{"formula": "ordered ZnSe0.8S0.2", "sg": "R3m", "xc": "r2SCAN+rVV10", "cell volume V (hexagonal axes, 30 atoms) [Å³]": 653.7}
{"formula": "Cu2GaInSe4", "sg": "Aem2", "xc": "MACE-MPA-0 (machine-learned potential)", "cell volume V [Å³]": 773.1, "number of formula units Z": 4}
{"formula": "Ag2PdPt3S6", "sg": "C2/m", "xc": "TPSSh", "cell volume V [Å³]": 448.6, "number of atoms in the cell": 24}
{"formula": "CdPbSe2", "sg": "P3m1", "xc": "PET-OMAD-S (machine-learned potential)", "cell volume V [Å³]": 131.4, "number of formula units Z": 1, "volume per atom [Å³]": 32.85}
{"formula": "Ca3Cu2O4Cl2", "sg": "I4/mmm", "xc": "DFT (PBEsol)", "cell volume V (Z = 2) [Å³]": 309.0, "volume per atom [Å³]": 14.05}
{"formula": "Ge4Si", "sg": "I4_1/amd", "xc": "DFT (PBEsol)", "cell volume V [Å³]": 443.4, "number of formula units Z": 4}
{"formula": "CGa2Ti6", "sg": "Fm-3m", "xc": "DFT (PBEsol)", "cell volume V (36 atoms) [Å³]": 533.2}
{"formula": "AlAs3Lu2", "sg": "P-6m2", "xc": "PET-MAD-S 1.6 (machine-learned potential)", "cell volume V [Å³]": 130.9, "number of formula units Z": 1}
{"formula": "LuInOS", "sg": "Cmme", "xc": "r2SCAN+D3(BJ)", "cell volume V (Z = 4) [Å³]": 302.1, "volume per atom [Å³]": 18.88}
{"formula": "BRe2SiY", "sg": "Cmcm", "xc": "RPBE", "cell volume V [Å³]": 328.4, "number of atoms in the cell": 20}
{"formula": "Cs2HgS4Sn", "sg": "C2", "xc": "DFT (PBEsol)", "cell volume V (Z = 2) [Å³]": 503.3, "volume per atom [Å³]": 31.46}
{"formula": "As4NbTaTi4Zr2", "sg": "Amm2", "xc": "DFT (PBEsol)", "cell volume V [Å³]": 395.1, "number of formula units Z": 2, "volume per atom [Å³]": 16.46}
{"formula": "Ni12P7Y2", "sg": "P-6", "xc": "r2SCAN meta-GGA", "cell volume V [Å³]": 256.2, "number of atoms in the cell": 21}
{"formula": "AlAs2Ga2Sb", "sg": "Cm", "xc": "PET-OMAD-S (machine-learned potential)", "cell volume V (12 atoms) [Å³]": 295.3}
{"formula": "SrCaSi", "sg": "Pnma", "xc": "MACE-MPA-0 (machine-learned potential)", "cell volume V [Å³]": 360.2, "number of formula units Z": 4}
{"formula": "Ir2NiRu", "sg": "P3m1", "xc": "MACE-MPA-0 (machine-learned potential)", "cell volume V (Z = 1) [Å³]": 54.22}
{"formula": "β-tin germanium", "sg": "I4_1/amd", "xc": "DFT (PBE)", "cell volume V [Å³]": 77.74, "number of atoms in the cell": 4}
{"formula": "AlGe4In3Li4", "sg": "P-43m", "xc": "r2SCAN+rVV10", "cell volume V [Å³]": 238.0, "number of formula units Z": 1, "volume per atom [Å³]": 19.83}
{"formula": "CoNiSi4", "sg": "R-3m", "xc": "r2SCAN meta-GGA", "cell volume V (hexagonal axes, Z = 3) [Å³]": 227.7}
{"formula": "ZrPdAuAl", "sg": "Imm2", "xc": "r2SCAN meta-GGA", "cell volume V (8 atoms) [Å³]": 138.3, "volume per atom [Å³]": 17.29}
{"formula": "Cu2Ir", "sg": "Cmcm", "xc": "r2SCAN+SOC", "cell volume V [Å³]": 151.8, "number of atoms in the cell": 12}
{"formula": "ε-iron monosilicide", "sg": "P2_13", "xc": "DFT (PBE)", "cell volume V [Å³]": 88.00, "number of formula units Z": 4, "volume per atom [Å³]": 11.00}
{"formula": "C5GeSi4", "sg": "Cm", "xc": "DFT (PBE)", "cell volume V [Å³]": 216.5, "number of formula units Z": 2}
{"formula": "Cd2Hg4STe5", "sg": "P3m1", "xc": "SOGGA", "cell volume V (12 atoms) [Å³]": 389.1, "volume per atom [Å³]": 32.43}